| Crystal | Symmetry | Case | Method | Result |
|---|---|---|---|---|
| ordered PtTe<sub>0.5</sub>Se<sub>1.5</sub> | C2/m, monoclinic | - | HSE06+SOC | 300 K conductivity-to-relaxation-time ratio (undoped) 0.011 ×10¹⁸ per Ω m s; 600 K conductivity-to-relaxation-time ratio (undoped) 0.52 ×10¹⁸ per Ω m s; 900 K conductivity-to-relaxation-time ratio (undoped) 2.4 ×10¹⁸ per Ω m s |
| Li<sub>3</sub>Pd<sub>2</sub>Sn | Fddd, orthorhombic | - | r2SCAN meta-GGA | average Bader charge of Li 0.85 e; average Bader charge of Pd -1.17 e; average Bader charge of Sn -0.22 e |
| Fe<sub>2</sub>PtCu | Cmmm, orthorhombic | - | r2SCAN meta-GGA | principal EFG component V<sub>zz</sub> at the Fe site 4.80 ×10²¹ V/m²; η of the EFG at Fe 0.23; principal EFG component V<sub>zz</sub> at the Cu site -1.58 ×10²¹ V/m²; η of the EFG at Cu 0.23; Cu NQCC (absolute value) 8.43 MHz; highest ν<sub>NQR</sub>(Cu) 4.25 MHz |
| β-silicon nitride | - | H interstitial paired with a Mg dopant on a Si site (H<sub>i</sub>–Mg<sub>Si</sub>) | HSE06 hybrid DFT | binding energy for p-type limit, E<sub>F</sub> = E<sub>v</sub> (isolated defects minus complex) 0.63 eV; binding energy for E<sub>F</sub> = E<sub>v</sub> + E<sub>g</sub>/2 (isolated defects minus complex) 1.88 eV; binding energy for n-type limit, E<sub>F</sub> = E<sub>c</sub> (isolated defects minus complex) -0.81 eV; binding energy for neutral defects (isolated defects minus complex) 4.59 eV |
| cesium actinium uranium selenide Cs3Ac3USe8 | R-3m, rhombohedral | - | r2SCAN+rVV10 | Cs 5p orbital occupancy per atom 6.0; barycentre of the filled part of the Cs 5p band referenced to the valence band edge E<sub>v</sub> -8.60 eV; Ac 6d orbital occupancy per atom 1.7; Ac 5f orbital occupancy per atom 0.4; barycentre of the filled part of the Ac 5f band referenced to the valence band edge E<sub>v</sub> -2.58 eV; U 6d orbital occupancy per atom 2.3 |
| TlCdF<sub>2</sub>Br | P4mm, tetragonal | 2D sheet, layer number N = 1 | rev-vdW-DF2 | cleavage energy E<sub>cl</sub> 0.98 J/m^2 |
| W3MoSe4S4 | P3m1 | at 600 K | r2SCAN+rVV10 | lattice contribution to the thermal conductivity parallel to a 46 W m-1 K-1; κ<sub>ph</sub> ∥ b 46 W m-1 K-1; LTC along the c-axis 0.77 W m-1 K-1 |
| Ce2ONSe | P3m1 | - | r2SCAN meta-GGA | average interband contribution to Im(ε) in the 800–2500 nm range 1.6 |
| LaZrZn<sub>4</sub> | P6/mmm, hexagonal | - | r2SCAN meta-GGA | Fermi-level DOS projected onto La 5d orbitals (per eV per La atom) 1.13; Fermi-level DOS projected onto La 4f orbitals (per eV per La atom) 0.088; Fermi-level DOS projected onto Zr 4d orbitals (per eV per Zr atom) 1.16; Fermi-level DOS projected onto Zn 3d orbitals (per eV per Zn atom) 0.015 |
| CsCeTiS<sub>4</sub> | P2<sub>1</sub>/m, monoclinic | - | r2SCAN+rVV10 | μ<sub>0M</sub> 0.057 T |
| MgBeSi<sub>2</sub>P<sub>4</sub> | I-4, tetragonal | - | r2SCAN meta-GGA | single-crystal elastic constant C11 137 GPa; single-crystal elastic constant C12 59.2 GPa; single-crystal elastic constant C13 66.1 GPa; single-crystal elastic constant C33 137 GPa; single-crystal elastic constant C44 66.7 GPa; single-crystal elastic constant C66 61.7 GPa |
| Y<sub>3</sub>N<sub>2</sub>S | P6<sub>3</sub>/mmc, hexagonal | - | r2SCAN meta-GGA | L* (CIELAB colour) 52; CIELAB red-green coordinate a* 16; colour coordinate b* 18; CIELAB chroma C* 24 |